formula	space group	case	method	remark	result
HgZn3Se4	Pmn21	interstitial Se	r2SCAN+rVV10 with HSE06 band edges	-	zero-phonon transition energy for electron capture by the q = +1 defect 1.34 eV; relaxation energy for electron capture in charge state +1 0.40 eV; peak emission energy Eem for electron capture at charge +1 (if radiative) 0.94 eV; emission linewidth at 300 K for electron capture by the +1 charge state 0.34 eV
ZnMg3O4	Pm-3m, cubic	V_{Mg} defect	r2SCAN with HSE06 band edges	further charges may be stable	zero-phonon transition energy for electron capture by the q = -1 defect 3.62 eV; relaxation energy for electron capture in charge state -1 1.26 eV; ⟨ħω⟩ (e⁻ capture, initial q = -1) 64 meV; HR factor S, lower limit (e⁻ capture, charge state -1) 19.8; classical energy barrier to non-radiative electron capture by the defect in charge state -1 1.10 eV; peak emission energy Eem for electron capture at charge -1 (if radiative) 2.36 eV
Ga4Sr3O9	P-1, triclinic	Mg_{Ga} defect, 2i site at (0.39, 0.17, 0.8)	hybrid DFT (HSE06)	further charges may be stable	zero-phonon transition energy for electron capture by the q = 0 defect 3.73 eV; relaxation energy for electron capture in charge state 0 1.38 eV; ⟨ħω⟩ (e⁻ capture, initial q = 0) 43 meV; HR factor S, lower limit (e⁻ capture, charge state 0) 32.0; classical energy barrier to non-radiative electron capture by the defect in charge state 0 0.99 eV; peak emission energy Eem for electron capture at charge 0 (if radiative) 2.35 eV
Y2(CN2)3	R-3c	N vacancy	r2SCAN with HSE06 band edges	-	E_ZPL (hole capture, initial charge 0) 3.79 eV; relaxation energy for hole capture in charge state 0 1.02 eV; mean phonon energy Eph for capture of a hole by the 0 charge state 104 meV; classical NMP hole-capture barrier (initial charge state 0) 1.90 eV; Eem (radiative h⁺ capture, initial charge 0) 2.78 eV; emission FWHM at 300 K for hole capture in charge state 0 0.78 eV
indium trinitrate	Cc, monoclinic	F_{O} defect, 4a (0.04, 0.33, 0.81)	r2SCAN with HSE06 band edges	-	E_ZPL (hole capture, initial charge -1) 2.76 eV; classical NMP hole-capture barrier (initial charge state -1) 0.17 eV
zinc-blende GaP	F-43m	interstitial Ga	hybrid DFT (HSE06)	further charges may be stable	zero-phonon transition energy for electron capture by the q = +2 defect 1.56 eV; relaxation energy for electron capture in charge state +2 0.11 eV; ⟨ħω⟩ (e⁻ capture, initial q = +2) 34 meV; HR factor S, lower limit (e⁻ capture, charge state +2) 3.2; classical energy barrier to non-radiative electron capture by the defect in charge state +2 4.93 eV; peak emission energy Eem for electron capture at charge +2 (if radiative) 1.45 eV
CdHgO2	C2/m, monoclinic	V_{O} defect	DD-RSH-CAM	further charges may be stable; The perfect crystal gains by a distortion that a defect or a carrier set off in another calculation, so it is probably unstable at 0 K, and these numbers are for the undistorted form	E_ZPL (hole capture, initial charge 0) 1.60 eV; relaxation energy for hole capture in charge state 0 0.42 eV; mean phonon energy Eph for capture of a hole by the 0 charge state 31 meV; lower bound to the Huang-Rhys S factor for hole capture at a centre in charge state 0 13.4; classical NMP hole-capture barrier (initial charge state 0) 0.84 eV; Eem (radiative h⁺ capture, initial charge 0) 1.18 eV
titanite-type CaGe2O5	C2/c, monoclinic	Ca_{Ge} defect, 4a (0, 0, 0)	r2SCAN with HSE06 band edges	-	zero-phonon transition energy for electron capture by the q = -1 defect 2.63 eV; relaxation energy for electron capture in charge state -1 1.10 eV; ⟨ħω⟩ (e⁻ capture, initial q = -1) 64 meV; HR factor S, lower limit (e⁻ capture, charge state -1) 17.2; classical energy barrier to non-radiative electron capture by the defect in charge state -1 0.53 eV; peak emission energy Eem for electron capture at charge -1 (if radiative) 1.53 eV
1T-stannic selenide	-	Ni_{Sn} defect	r2SCAN+rVV10 with HSE06 band edges	-	zero-phonon transition energy for electron capture by the q = +1 defect 1.09 eV; relaxation energy for electron capture in charge state +1 0.12 eV; peak emission energy Eem for electron capture at charge +1 (if radiative) 0.98 eV; emission linewidth at 300 K for electron capture by the +1 charge state 0.18 eV
NbCuS3	Pnma, orthorhombic	Nb_{Cu} defect	r2SCAN with HSE06 band edges	further charges may be stable	E_ZPL (hole capture, initial charge +1) 0.56 eV
GaAgSiSe4	I-4, tetragonal	P_{Si} defect	r2SCAN+rVV10 with HSE06 band edges	-	E_ZPL (hole capture, initial charge 0) 1.58 eV; relaxation energy for hole capture in charge state 0 0.49 eV; mean phonon energy Eph for capture of a hole by the 0 charge state 20 meV; lower bound to the Huang-Rhys S factor for hole capture at a centre in charge state 0 24.7; classical NMP hole-capture barrier (initial charge state 0) 0.60 eV; Eem (radiative h⁺ capture, initial charge 0) 1.09 eV
ScBiSr2O6	P2_1/c, monoclinic	Sr_{Sc} defect	r2SCAN with HSE06 band edges	further charges may be stable	zero-phonon transition energy for electron capture by the q = 0 defect 2.67 eV; relaxation energy for electron capture in charge state 0 1.31 eV; ⟨ħω⟩ (e⁻ capture, initial q = 0) 50 meV; HR factor S, lower limit (e⁻ capture, charge state 0) 26.1; classical energy barrier to non-radiative electron capture by the defect in charge state 0 0.35 eV; peak emission energy Eem for electron capture at charge 0 (if radiative) 1.36 eV